Computed values

claudetite (arsenic trioxide); r2SCAN+rVV10; average on-site force constant of As: 377 N/m; average on-site force constant of O: 233 N/m